We ran PBEsol on cubic Ru$_{3}$Rh (Pm$\bar{3}$m) and found that its unit cell volume (Z = 1) is 53.52 Å³ and its volume per atom is 13.38 Å³.

When monoclinic KCu$_{3}$O$_{2}$ (P2) is calculated with r2SCAN+rVV10, the unit cell volume is 183.6 Å³, the number of atoms in the cell is 12 and the volume per atom is 15.30 Å³.

We ran r2SCAN+U on monoclinic KPuO$_{2}$(NO$_{3}$)$_{3}$ (C2/c) and found that its unit cell volume (Z = 4) is 899.2 Å³ and its volume per atom is 14.05 Å³.

We ran r2SCAN on Li₃CeBi₂ (P3̄m1, #164) and found that its unit cell volume (Z = 1) is 145.2 Å³.

When tetragonal La$_{2}$ReO$_{6}$ (I4/mmm) is calculated with PBE, the unit cell volume is 253.6 Å³ and the number of atoms in the cell is 18.

We ran r2SCAN on tetragonal MgSc$_{2}$Ga$_{2}$ (P4/mbm) and found that its unit cell volume (10 atoms) is 198.9 Å³ and its volume per atom is 19.89 Å³.

We ran MACE-MPA-0 (machine-learned potential) on TiZrC2 (P4/mmm) and found that its unit cell volume is 47.68 Å³, its number of formula units Z is 1 and its volume per atom is 11.92 Å³.

We ran PBEsol on tetragonal MoRh$_{2}$Zn (P4/mmm) and found that its unit cell volume is 54.96 Å³ and its number of atoms in the cell is 4.

When hexagonal HfTe (P6$_{3}$mc) is calculated with SCAN, the unit cell volume (4 atoms) is 107.3 Å³ and the volume per atom is 26.82 Å³.

When HfPS (Immm) is calculated with HSE06, the unit cell volume (12 atoms) is 211.0 Å³ and the volume per atom is 17.58 Å³.

When C8H7SbTe2 (P21) is calculated with r2SCAN+D3(BJ), the unit cell volume is 504.2 Å³ and the number of atoms in the cell is 36.

When CuGaO2 (Pna21) is calculated with PBE+D3(BJ), the unit cell volume (Z = 4) is 191.1 Å³ and the volume per atom is 11.95 Å³.